calcium gold silicide (Ca<sub>2</sub>Au<sub>6</sub>Si<sub>3</sub>) [P-62m] / r2SCAN meta-GGA / ⟨V<sub>Bader</sub>⟩(Ca) 13.5 Å3 / ⟨V<sub>Bader</sub>⟩(Au) 24.5 Å3 / ⟨V<sub>Bader</sub>⟩(Si) 14.2 Å3
barium iron titanium oxide (Ba<sub>2</sub>Fe<sub>2</sub>Ti<sub>4</sub>O<sub>13</sub>) [C2/m] / r²SCAN+U / ⟨V<sub>Bader</sub>⟩(Ba) 23.6 Å3 / ⟨V<sub>Bader</sub>⟩(Fe) 7.6 Å3 / ⟨V<sub>Bader</sub>⟩(Ti) 7.0 Å3 / ⟨V<sub>Bader</sub>⟩(O) 13.6 Å3
Tl4SbBr7 [C2/m] / r²SCAN+rVV10 / ⟨V<sub>Bader</sub>⟩(Tl) 33.6 Å3 / ⟨V<sub>Bader</sub>⟩(Sb) 19.5 Å3 / ⟨V<sub>Bader</sub>⟩(Br) 36.4 Å3
potassium calcium copper chloride (KCaCuCl<sub>4</sub>) [P2<sub>1</sub>/m] / r²SCAN+rVV10 / ⟨V<sub>Bader</sub>⟩(K) 21.3 Å3 / ⟨V<sub>Bader</sub>⟩(Ca) 13.5 Å3 / ⟨V<sub>Bader</sub>⟩(Cu) 13.6 Å3 / ⟨V<sub>Bader</sub>⟩(Cl) 30.5 Å3
tetragonal Ru2Si2U [I4/mmm] / r2SCAN meta-GGA / ⟨V<sub>Bader</sub>⟩(U) 19.9 Å3 / ⟨V<sub>Bader</sub>⟩(Ru) 18.2 Å3 / ⟨V<sub>Bader</sub>⟩(Si) 13.3 Å3
Sr<sub>2</sub>MgCu<sub>4</sub>Ga<sub>3</sub> intermetallic [P-4m2] / r2SCAN meta-GGA / ⟨V<sub>Bader</sub>⟩(Sr) 18.8 Å3 / ⟨V<sub>Bader</sub>⟩(Mg) 7.9 Å3 / ⟨V<sub>Bader</sub>⟩(Cu) 21.0 Å3 / ⟨V<sub>Bader</sub>⟩(Ga) 21.6 Å3
NiGaCm<sub>3</sub>S<sub>7</sub> [P6<sub>3</sub>] / r2SCAN meta-GGA / ⟨V<sub>Bader</sub>⟩(Ni) 10.5 Å3 / ⟨V<sub>Bader</sub>⟩(Ga) 11.6 Å3 / mean Bader volume per curium atom 19.1 Å3 / ⟨V<sub>Bader</sub>⟩(S) 25.0 Å3
Y12Co6Cu [Im-3] / r2SCAN meta-GGA / ⟨V<sub>Bader</sub>⟩(Y) 20.2 Å3 / ⟨V<sub>Bader</sub>⟩(Co) 25.6 Å3 / ⟨V<sub>Bader</sub>⟩(Cu) 38.6 Å3
K<sub>2</sub>O<sub>6</sub>PaTe [P4mm] / r2SCAN meta-GGA / ⟨V<sub>Bader</sub>⟩(K) 17.8 Å3 / ⟨V<sub>Bader</sub>⟩(Pa) 15.4 Å3 / ⟨V<sub>Bader</sub>⟩(Te) 11.6 Å3 / ⟨V<sub>Bader</sub>⟩(O) 15.0 Å3
B<sub>3</sub>GdO<sub>6</sub> [C2/c] / r2SCAN meta-GGA / ⟨V<sub>Bader</sub>⟩(Gd) 13.9 Å3 / ⟨V<sub>Bader</sub>⟩(B) 1.4 Å3 / ⟨V<sub>Bader</sub>⟩(O) 13.3 Å3
nickel niobium selenide (NiNb<sub>4</sub>Se<sub>8</sub>) [P6<sub>3</sub>/mmc] / r2SCAN meta-GGA / ⟨V<sub>Bader</sub>⟩(Ni) 11.4 Å3 / ⟨V<sub>Bader</sub>⟩(Nb) 14.2 Å3 / ⟨V<sub>Bader</sub>⟩(Se) 24.6 Å3
Y<sub>2</sub>Pd<sub>4</sub>Ga<sub>3</sub>Sn intermetallic [P-4m2] / r2SCAN meta-GGA / ⟨V<sub>Bader</sub>⟩(Y) 16.3 Å3 / ⟨V<sub>Bader</sub>⟩(Pd) 21.9 Å3 / ⟨V<sub>Bader</sub>⟩(Ga) 16.2 Å3 / ⟨V<sub>Bader</sub>⟩(Sn) 20.9 Å3
AgGeSn<sub>2</sub>Te<sub>4</sub> [P2/m] / r²SCAN+rVV10 / ⟨V<sub>Bader</sub>⟩(Ag) 20.7 Å3 / ⟨V<sub>Bader</sub>⟩(Sn) 24.1 Å3 / ⟨V<sub>Bader</sub>⟩(Ge) 20.1 Å3 / ⟨V<sub>Bader</sub>⟩(Te) 33.6 Å3
Mg2Pt3Zn [Cmmm] / r2SCAN meta-GGA / ⟨V<sub>Bader</sub>⟩(Mg) 5.1 Å3 / ⟨V<sub>Bader</sub>⟩(Pt) 23.1 Å3 / ⟨V<sub>Bader</sub>⟩(Zn) 10.6 Å3
AuGeP [C2] / r2SCAN meta-GGA / ⟨V<sub>Bader</sub>⟩(Au) 23.7 Å3 / ⟨V<sub>Bader</sub>⟩(Ge) 17.8 Å3 / ⟨V<sub>Bader</sub>⟩(P) 18.5 Å3
Nb4RuIr3 [Pmmm] / r2SCAN meta-GGA / ⟨V<sub>Bader</sub>⟩(Nb) 12.8 Å3 / ⟨V<sub>Bader</sub>⟩(Ru) 17.2 Å3 / ⟨V<sub>Bader</sub>⟩(Ir) 19.4 Å3
francium gold iodide (Fr<sub>2</sub>AuI<sub>5</sub>) [I4mm] / r²SCAN+rVV10 / ⟨V<sub>Bader</sub>⟩(Fr) 44.3 Å3 / ⟨V<sub>Bader</sub>⟩(Au) 24.9 Å3 / ⟨V<sub>Bader</sub>⟩(I) 47.7 Å3
CdCoCl4 [C2/m] / r²SCAN+U+rVV10 / ⟨V<sub>Bader</sub>⟩(Cd) 15.6 Å3 / ⟨V<sub>Bader</sub>⟩(Co) 10.8 Å3 / ⟨V<sub>Bader</sub>⟩(Cl) 27.6 Å3
YRuGa<sub>2</sub> intermetallic [Pnma] / r2SCAN meta-GGA / ⟨V<sub>Bader</sub>⟩(Y) 16.2 Å3 / ⟨V<sub>Bader</sub>⟩(Ru) 22.0 Å3 / ⟨V<sub>Bader</sub>⟩(Ga) 17.9 Å3
niobium cobalt arsenide (Nb<sub>4</sub>Co<sub>5</sub>As<sub>5</sub>) [I-4] / r2SCAN meta-GGA / ⟨V<sub>Bader</sub>⟩(Nb) 13.7 Å3 / ⟨V<sub>Bader</sub>⟩(Co) 13.0 Å3 / ⟨V<sub>Bader</sub>⟩(As) 20.4 Å3
SrIrGa<sub>3</sub> intermetallic [I4mm] / r2SCAN meta-GGA / ⟨V<sub>Bader</sub>⟩(Sr) 18.3 Å3 / ⟨V<sub>Bader</sub>⟩(Ir) 26.9 Å3 / ⟨V<sub>Bader</sub>⟩(Ga) 18.8 Å3
BSe<sub>2</sub>Y<sub>3</sub> [Fddd] / r2SCAN meta-GGA / ⟨V<sub>Bader</sub>⟩(Y) 15.7 Å3 / ⟨V<sub>Bader</sub>⟩(B) 26.3 Å3 / ⟨V<sub>Bader</sub>⟩(Se) 31.5 Å3
cobalt titanium fluoride (CoTiF<sub>6</sub>) [R-3] / r²SCAN+U / ⟨V<sub>Bader</sub>⟩(Co) 9.1 Å3 / ⟨V<sub>Bader</sub>⟩(Ti) 6.5 Å3 / ⟨V<sub>Bader</sub>⟩(F) 14.6 Å3
BN<sub>3</sub>Sr<sub>3</sub> [P4/mmm] / r2SCAN meta-GGA / ⟨V<sub>Bader</sub>⟩(Sr) 18.5 Å3 / ⟨V<sub>Bader</sub>⟩(B) 3.9 Å3 / ⟨V<sub>Bader</sub>⟩(N) 21.1 Å3